Calculated properties

| Crystal | Symmetry | Theory | Result |
|---|---|---|---|
| Ga2PAs | P-4m2 | GFN1-xTB (tight binding) | cell volume V 186.0 Å³; number of atoms in the cell 8 |
| zinc copper gallium arsenide (Zn4CuGaAs) | P4/mmm | r2SCAN | volume of the conventional unit cell (7 atoms) 110.4 Å³; volume per atom 15.77 Å³ |
| silver aluminum oxide (Ag6Al7O12) | P-31m | r2SCAN | conventional cell volume 272.0 Å³; number of formula units Z 1 |
| calcium zinc nitride (Ca6Zn2N) | Fm-3m | r2SCAN | volume of the conventional unit cell 981.0 Å³; number of formula units Z 4 |
| titanium selenide (Ti3Se4) | P6_3/m | PBEsol | unit cell volume (14 atoms) 290.4 Å³ |
| RbPbPO4 | P2_1/m | r2SCAN | unit-cell volume (Z = 2) 255.2 Å³ |
| HfRe intermetallic | Pm-3m | r2SCAN | volume of the unit cell (2 atoms) 34.70 Å³ |
| Sn7Ge15IrO44(PO4) | P1 | r2SCANh | volume of the unit cell 933.1 Å³; number of formula units Z 1 |
| CSe2 | P4_2/mnm | rVV10 | unit-cell volume (6 atoms) 176.3 Å³ |
| titanium nickel boride (TiNiB3) | Cmcm | r2SCAN | cell volume V 166.2 Å³; number of atoms in the cell 20; volume per atom 8.310 Å³ |
| francium rubidium potassium chloride (FrRbK2Cl4) | P2/m | HSE06 | conventional cell volume (8 atoms) 293.2 Å³; volume per atom 36.64 Å³ |
| hafnium nickel silicide (HfNiSi4) | R-3m | PBEsol | unit cell volume (hexagonal axes, 18 atoms) 273.9 Å³; volume per atom 15.22 Å³ |
| Ga2TeSe | R3m | LDA | unit cell volume (hexagonal axes) 313.9 Å³; number of formula units Z 3; volume per atom 26.16 Å³ |
| SnBiSbTe4 | C2/m | r2SCAN+rVV10 | unit cell volume (Z = 4) 936.7 Å³ |
| platinum tin sulfide (PtSnS4) | P2/m | r2SCAN+rVV10 | volume of the conventional unit cell 125.5 Å³; number of atoms in the cell 6; volume per atom 20.92 Å³ |
| barium palladium hydride (Ba2PdH4) | P1 | r2SCAN+rVV10 | conventional cell volume (56 atoms) 998.5 Å³ |
| LaYBi2 intermetallic | C2/m | r2SCAN | conventional cell volume 273.8 Å³; number of atoms in the cell 8 |
| gallium aluminum indium nitride (Ga3Al2InN6) | P31m | PET-OMat-S (machine-learned potential) | unit-cell volume (12 atoms) 143.6 Å³ |
| Fe3Rh20B6 | Fm-3m | PBE | volume of the unit cell (Z = 4) 1442 Å³ |
| NaCuCdSiSe4 | I-4 | r2SCAN+rVV10 | volume of the conventional unit cell 388.2 Å³; number of atoms in the cell 16 |
| Ti2Ni3 intermetallic | C2/m | PET-OMat-S (machine-learned potential) | unit cell volume 127.9 Å³; number of atoms in the cell 10 |
| cadmium mercury zinc sulfide (CdHgZnS3) | P3m1 | PBEsol | unit cell volume (6 atoms) 138.3 Å³ |
| Y2MgCu2 intermetallic | P4/mbm | r2SCAN | unit cell volume (Z = 2) 215.8 Å³ |
| Pd2Ni3GeSi3 | Amm2 | PET-OMat-S (machine-learned potential) | unit-cell volume (18 atoms) 237.8 Å³ |